Simulation summary

Ba4 Mg3 Si4 Sr1 [No. 6] by r²SCAN => unit-cell volume 361.0 Å³, number of atoms in the cell 12
O2 Se1 Sn1 Ti1 [No. 25] by vdW-DF-cx => cell volume V (5 atoms) 86.05 Å³